Crystal	Space group	Method	Absorption cross section per particle volume (C_abs/V) for a small sphere immersed in water, 400 to 700 nm [μm²/μm³]	Absorption cross section per particle volume (C_abs/V) for a small sphere immersed in water, 700 to 1350 nm [μm²/μm³]
Sc6ZnBi2	P-62m, #189	r²SCAN	16	5.2
Hf2CoB2	Cmmm, #65	r²SCAN	12	8.1
La2Pt3ZnP4	P-4m2	r²SCAN	14	6.6
Mg3HfPt2	Pmc21	r²SCAN	20	4.7
MgCo2Ge2	I4/mmm, #139	r²SCAN	16	5.4
Rh3Se2	C2/c, #15	r²SCAN	12	3.8
La2CuAg2	Amm2, #38	r²SCAN	29	4.3
In3Se2S2	C2/m, #12	r2SCAN+rVV10	4.4	12
LaCuIn5	P4/mmm	r²SCAN	15	3.5
Ag9ZnAl2	P4/mmm, #123	r²SCAN	25	1.5
Ni8P2S	C2/m, #12	r²SCAN	19	4.8
Pd4AuZn5	P4/mmm, #123	r²SCAN	30	3.1
Rh2CuInB	P4/mmm, #123	r²SCAN	16	6.8
Mg2Co3Zn	R-3m	r²SCAN	20	5.0
Hf4ZrRu5	P4/mmm, #123	r²SCAN	11	4.7
BaSrGaSi	Amm2, #38	r²SCAN	15	5.2
VMnAl2	F-43m, #216	r²SCAN	13	2.7
MgPd5P	P4/mmm, #123	r²SCAN	15	4.4
Ba2AlSn2	C2/m, #12	r²SCAN	16	6.6
Y6RhAu5	Immm, #71	r²SCAN	30	6.7
BaAuSn2	C2/c, #15	r²SCAN	16	5.7
L10 PtZn	P4/mmm, #123	r²SCAN	23	4.8
BaAgSn2S4	Cmcm, #63	r2SCAN+rVV10	6.9	3.7
Ca4Au3As	I4/mmm, #139	r²SCAN	26	8.4
IrPt2Zn5	I4/mmm	r²SCAN	21	4.5
LaNiRuP2	I-4m2, #119	r²SCAN	18	6.2
Y3GaS2	Immm	r²SCAN	22	8.0
Hf3TiN	C2/m	r²SCAN	15	5.6
NbVGaC	P63mc, #186	r²SCAN	10	5.8
VRu2Zn	Fm-3m, #225	r²SCAN	5.3	2.0
Hf2Ni9Ge	P4/mmm, #123	r²SCAN	12	2.4
BaCu3Si2	C2/m, #12	r²SCAN	20	6.4